Crystal	Symmetry	Functional	C44 [GPa]	C55 [GPa]	C66 [GPa]	C15 [GPa]	C25 [GPa]	C35 [GPa]
RbBSe3	P21/c, #14	r²SCAN+rVV10	9.8	9.2	13.0	0.3	1.5	-12.5